Computed values

HSE06 gives YScCu2O4 in P-3m1 a unit cell volume of 112.6 Å³, a number of atoms in the cell of 8 and a volume per atom of 14.08 Å³.